{"compound": "Ir2P", "space_group": "Fm-3m", "method": "phonons alone in r2SCAN, at 300 K", "mean free path of electrons at 300 K in r2SCAN [nm]": 24.4}
{"compound": "LiNi3Sn2", "space_group": "P6/mmm, No. 191", "method": "phonons alone in r2SCAN, at 300 K", "mean free path of electrons at 300 K in r2SCAN [nm]": 14.9}
{"compound": "IrSiV6", "space_group": "Pm-3, No. 200", "method": "phonons alone in r2SCAN, at 300 K", "mean free path of electrons at 300 K in r2SCAN [nm]": 1.6}
{"compound": "Nb3Ru", "space_group": "Fm-3m, No. 225", "method": "phonons alone in r2SCAN, at 300 K", "mean free path of electrons at 300 K in r2SCAN [nm]": 11.3}
{"compound": "YbCd2Sn", "space_group": "P4/mmm", "method": "phonons alone in r2SCAN, at 300 K", "mean free path of electrons at 300 K in r2SCAN [nm]": 9.8}
{"compound": "GeIrNa4", "space_group": "I422, No. 97", "method": "phonons alone in r2SCAN, at 300 K", "mean free path of electrons at 300 K in r2SCAN [nm]": 38.7}
{"compound": "BaIr2P2", "space_group": "I4/mmm, No. 139", "method": "phonons alone in r2SCAN, at 300 K", "mean free path of electrons at 300 K in r2SCAN [nm]": 4.4}
{"compound": "AsSnTh", "space_group": "P4/nmm, No. 129", "method": "phonons alone in r2SCAN, at 300 K", "mean free path of electrons at 300 K in r2SCAN [nm]": 5.2}